{"compound": "trigonal Mn₆CN₂", "space_group": "P3̄1m", "method": "r²SCAN", "ΔE_hull [meV/atom]": 38, "E_coh [eV per atom]": 4.38, "electronic density of states at the Fermi level N(EF) [per eV per atom]": 0.48, "Sommerfeld constant without mass enhancement [mJ/(mol K²)]": 10.26, "ρ_calc [g cm⁻³]": 6.24}
{"compound": "Pd3Cu2In", "space_group": "Cmmm", "method": "r²SCAN", "ΔE_hull [meV/atom]": 19, "E_coh [eV per atom]": 4.08, "electronic density of states at the Fermi level N(EF) [per eV per atom]": 0.26, "Sommerfeld constant without mass enhancement [mJ/(mol K²)]": 3.66, "ρ_calc [g cm⁻³]": 10.68}
{"compound": "orthorhombic Mo₂Pd₃Pt", "space_group": "Pmm2", "method": "r²SCAN", "ΔE_hull [meV/atom]": 3, "E_coh [eV per atom]": 5.04, "electronic density of states at the Fermi level N(EF) [per eV per atom]": 0.66, "Sommerfeld constant without mass enhancement [mJ/(mol K²)]": 9.30, "ρ_calc [g cm⁻³]": 13.14, "E_form (SOC) [eV per atom]": -0.165}
{"compound": "rhombohedral PbTiS₂", "space_group": "R3̄m", "method": "r²SCAN", "ΔE_hull [meV/atom]": 4, "E_coh [eV per atom]": 4.54, "electronic density of states at the Fermi level N(EF) [per eV per atom]": 0.55, "Sommerfeld constant without mass enhancement [mJ/(mol K²)]": 5.16, "ρ_calc [g cm⁻³]": 5.92, "E_form (SOC) [eV per atom]": -1.177}
{"compound": "A15 Nb3Ge", "space_group": "Pm-3n", "method": "r²SCAN", "ΔE_hull [meV/atom]": 50, "E_coh [eV per atom]": 6.13, "electronic density of states at the Fermi level N(EF) [per eV per atom]": 1.34, "Sommerfeld constant without mass enhancement [mJ/(mol K²)]": 12.64, "ρ_calc [g cm⁻³]": 8.56, "experiment": "Sommerfeld coefficient 30 mJ/(mol K²) (A15), density 8.47 g/cm³ (β-W type, X-ray density)"}
{"compound": "Sc4Ru3Cu", "space_group": "P4/mmm", "method": "r²SCAN", "ΔE_hull [meV/atom]": 0.0, "E_coh [eV per atom]": 5.42, "electronic density of states at the Fermi level N(EF) [per eV per atom]": 0.47, "Sommerfeld constant without mass enhancement [mJ/(mol K²)]": 8.88, "ρ_calc [g cm⁻³]": 6.92}
{"compound": "monoclinic LaPd₃Si₂", "space_group": "C2/m", "method": "r²SCAN", "ΔE_hull [meV/atom]": 7, "E_coh [eV per atom]": 5.16, "electronic density of states at the Fermi level N(EF) [per eV per atom]": 0.44, "Sommerfeld constant without mass enhancement [mJ/(mol K²)]": 6.18, "ρ_calc [g cm⁻³]": 8.05}
{"compound": "ScCoRuSn", "space_group": "F-43m", "method": "r²SCAN", "ΔE_hull [meV/atom]": 63, "E_coh [eV per atom]": 5.01, "electronic density of states at the Fermi level N(EF) [per eV per atom]": 0.18, "Sommerfeld constant without mass enhancement [mJ/(mol K²)]": 1.72, "ρ_calc [g cm⁻³]": 8.63, "E_form (SOC) [eV per atom]": -0.428}
{"compound": "orthorhombic SrAg₂Zn", "space_group": "Cmcm", "method": "r²SCAN", "ΔE_hull [meV/atom]": 26, "E_coh [eV per atom]": 2.49, "electronic density of states at the Fermi level N(EF) [per eV per atom]": 0.37, "Sommerfeld constant without mass enhancement [mJ/(mol K²)]": 3.48, "ρ_calc [g cm⁻³]": 6.47}
{"compound": "Rb5Hg2F12", "space_group": "C2/m", "method": "r²SCAN", "ΔE_hull [meV/atom]": 72, "E_coh [eV per atom]": 2.90, "electronic density of states at the Fermi level N(EF) [per eV per atom]": 0.20, "Sommerfeld constant without mass enhancement [mJ/(mol K²)]": 8.9, "ρ_calc [g cm⁻³]": 4.55, "E_form (SOC) [eV per atom]": -2.101}
{"compound": "monoclinic Li₂PaCoH₈", "space_group": "P2/m", "method": "r²SCAN", "ΔE_hull [meV/atom]": 64, "E_coh [eV per atom]": 3.06, "electronic density of states at the Fermi level N(EF) [per eV per atom]": 0.18, "Sommerfeld constant without mass enhancement [mJ/(mol K²)]": 5.2, "ρ_calc [g cm⁻³]": 5.41, "E_form (SOC) [eV per atom]": -0.316}
{"compound": "rhombohedral Nb₂Fe₃Ru", "space_group": "R3̄m", "method": "r²SCAN", "ΔE_hull [meV/atom]": 51, "E_coh [eV per atom]": 5.61, "electronic density of states at the Fermi level N(EF) [per eV per atom]": 0.76, "Sommerfeld constant without mass enhancement [mJ/(mol K²)]": 10.74, "ρ_calc [g cm⁻³]": 8.86}
{"compound": "orthorhombic Ir₅Ga₃", "space_group": "Cmmm", "method": "r²SCAN", "ΔE_hull [meV/atom]": 92, "E_coh [eV per atom]": 5.76, "electronic density of states at the Fermi level N(EF) [per eV per atom]": 0.58, "Sommerfeld constant without mass enhancement [mJ/(mol K²)]": 10.96, "ρ_calc [g cm⁻³]": 17.22, "E_form (SOC) [eV per atom]": -0.221}
{"compound": "YPd5As", "space_group": "P4/mmm", "method": "r²SCAN", "ΔE_hull [meV/atom]": 0.0, "E_coh [eV per atom]": 4.65, "electronic density of states at the Fermi level N(EF) [per eV per atom]": 0.30, "Sommerfeld constant without mass enhancement [mJ/(mol K²)]": 4.97, "ρ_calc [g cm⁻³]": 9.77}
{"compound": "tetragonal MgCo₄Al₈", "space_group": "I4/mmm", "method": "r²SCAN", "ΔE_hull [meV/atom]": 92, "E_coh [eV per atom]": 4.11, "electronic density of states at the Fermi level N(EF) [per eV per atom]": 0.43, "Sommerfeld constant without mass enhancement [mJ/(mol K²)]": 13.3, "ρ_calc [g cm⁻³]": 4.44}
{"compound": "tetragonal CaRh₂Ge₂", "space_group": "P4/nmm", "method": "r²SCAN", "ΔE_hull [meV/atom]": 75, "E_coh [eV per atom]": 4.94, "electronic density of states at the Fermi level N(EF) [per eV per atom]": 0.43, "Sommerfeld constant without mass enhancement [mJ/(mol K²)]": 5.10, "ρ_calc [g cm⁻³]": 7.29}
{"compound": "tetragonal TmAu₂", "space_group": "I4/mmm", "method": "r²SCAN", "remark": "4f levels left out", "ΔE_hull [meV/atom]": 0.0, "electronic density of states at the Fermi level N(EF) [per eV per atom]": 0.32, "Sommerfeld constant without mass enhancement [mJ/(mol K²)]": 2.22, "ρ_calc [g cm⁻³]": 15.58, "E_form (SOC) [eV per atom]": -0.971}
{"compound": "Rh5Ga4Sn", "space_group": "P4/mmm", "method": "r²SCAN", "ΔE_hull [meV/atom]": 44, "E_coh [eV per atom]": 4.82, "electronic density of states at the Fermi level N(EF) [per eV per atom]": 0.30, "Sommerfeld constant without mass enhancement [mJ/(mol K²)]": 7.2, "ρ_calc [g cm⁻³]": 10.65, "E_form (SOC) [eV per atom]": -0.632}
{"compound": "orthorhombic Rb₂BeVS₄", "space_group": "Fddd", "method": "r2SCAN+rVV10", "ΔE_hull [meV/atom]": 56, "E_coh [eV per atom]": 4.15, "electronic density of states at the Fermi level N(EF) [per eV per atom]": 0.33, "Sommerfeld constant without mass enhancement [mJ/(mol K²)]": 6.16, "ρ_calc [g cm⁻³]": 2.89}
{"compound": "rhombohedral V₂CSb", "space_group": "R3̄m", "method": "r²SCAN", "ΔE_hull [meV/atom]": 96, "E_coh [eV per atom]": 5.26, "electronic density of states at the Fermi level N(EF) [per eV per atom]": 0.37, "Sommerfeld constant without mass enhancement [mJ/(mol K²)]": 3.48, "ρ_calc [g cm⁻³]": 7.10, "E_form (SOC) [eV per atom]": -0.380}
{"compound": "orthorhombic Sc₂ZrCu₄Si₄", "space_group": "Immm", "method": "r²SCAN", "ΔE_hull [meV/atom]": 0.0, "E_coh [eV per atom]": 5.02, "electronic density of states at the Fermi level N(EF) [per eV per atom]": 0.29, "Sommerfeld constant without mass enhancement [mJ/(mol K²)]": 7.5, "ρ_calc [g cm⁻³]": 5.58}
{"compound": "tetragonal Pd₅SnP", "space_group": "P4/mmm", "method": "r²SCAN", "ΔE_hull [meV/atom]": 0.0, "E_coh [eV per atom]": 4.43, "electronic density of states at the Fermi level N(EF) [per eV per atom]": 0.44, "Sommerfeld constant without mass enhancement [mJ/(mol K²)]": 7.35, "ρ_calc [g cm⁻³]": 10.37, "E_form (SOC) [eV per atom]": -0.547}
{"compound": "Ca3MgPd3", "space_group": "Cmcm", "method": "r²SCAN", "ΔE_hull [meV/atom]": 0.0, "E_coh [eV per atom]": 3.56, "electronic density of states at the Fermi level N(EF) [per eV per atom]": 0.36, "Sommerfeld constant without mass enhancement [mJ/(mol K²)]": 6.02, "ρ_calc [g cm⁻³]": 4.79}
{"compound": "monoclinic La₅Ni₄", "space_group": "C2/m", "method": "r²SCAN", "ΔE_hull [meV/atom]": 16, "E_coh [eV per atom]": 4.48, "electronic density of states at the Fermi level N(EF) [per eV per atom]": 0.95, "Sommerfeld constant without mass enhancement [mJ/(mol K²)]": 20.07, "ρ_calc [g cm⁻³]": 6.95}
{"compound": "Sc2Ni2In", "space_group": "Cmmm", "method": "r²SCAN", "ΔE_hull [meV/atom]": 6, "E_coh [eV per atom]": 4.49, "electronic density of states at the Fermi level N(EF) [per eV per atom]": 0.58, "Sommerfeld constant without mass enhancement [mJ/(mol K²)]": 6.80, "ρ_calc [g cm⁻³]": 6.16}
{"compound": "BaIn", "space_group": "Cmmm", "method": "r²SCAN", "ΔE_hull [meV/atom]": 28, "E_coh [eV per atom]": 2.77, "electronic density of states at the Fermi level N(EF) [per eV per atom]": 0.60, "Sommerfeld constant without mass enhancement [mJ/(mol K²)]": 2.82, "ρ_calc [g cm⁻³]": 5.54}
{"compound": "orthorhombic ZrTaCr", "space_group": "Imma", "method": "r²SCAN", "ΔE_hull [meV/atom]": 81, "E_coh [eV per atom]": 5.63, "electronic density of states at the Fermi level N(EF) [per eV per atom]": 1.06, "Sommerfeld constant without mass enhancement [mJ/(mol K²)]": 7.53, "ρ_calc [g cm⁻³]": 9.77, "E_form (SOC) [eV per atom]": 0.072}
{"compound": "tetragonal RuRh₅Pt₂", "space_group": "I4/mmm", "method": "r²SCAN", "ΔE_hull [meV/atom]": 8, "E_coh [eV per atom]": 5.63, "electronic density of states at the Fermi level N(EF) [per eV per atom]": 1.10, "Sommerfeld constant without mass enhancement [mJ/(mol K²)]": 20.64, "ρ_calc [g cm⁻³]": 14.83, "E_form (SOC) [eV per atom]": -0.024}
{"compound": "orthorhombic Cs₂KMnAs₂", "space_group": "Ibam", "method": "r2SCAN+rVV10", "ΔE_hull [meV/atom]": 52, "E_coh [eV per atom]": 2.57, "electronic density of states at the Fermi level N(EF) [per eV per atom]": 0.24, "Sommerfeld constant without mass enhancement [mJ/(mol K²)]": 3.42, "ρ_calc [g cm⁻³]": 4.14}
{"compound": "cubic Ni₂₁Pt₂B₆", "space_group": "Fm3̄m", "method": "r²SCAN", "ΔE_hull [meV/atom]": 27, "E_coh [eV per atom]": 5.23, "electronic density of states at the Fermi level N(EF) [per eV per atom]": 0.88, "Sommerfeld constant without mass enhancement [mJ/(mol K²)]": 60.3, "ρ_calc [g cm⁻³]": 9.89, "E_form (SOC) [eV per atom]": -0.194}
{"compound": "tetragonal Mg₄Cu₃Ag", "space_group": "P4/mmm", "method": "r²SCAN", "ΔE_hull [meV/atom]": 49, "E_coh [eV per atom]": 2.76, "electronic density of states at the Fermi level N(EF) [per eV per atom]": 0.29, "Sommerfeld constant without mass enhancement [mJ/(mol K²)]": 5.44, "ρ_calc [g cm⁻³]": 5.16}
{"compound": "tetragonal Hf₃PdPt₁₂", "space_group": "P4/mmm", "method": "r²SCAN", "ΔE_hull [meV/atom]": 3, "E_coh [eV per atom]": 6.59, "electronic density of states at the Fermi level N(EF) [per eV per atom]": 0.63, "Sommerfeld constant without mass enhancement [mJ/(mol K²)]": 23.8, "ρ_calc [g cm⁻³]": 19.5, "E_form (SOC) [eV per atom]": -0.854}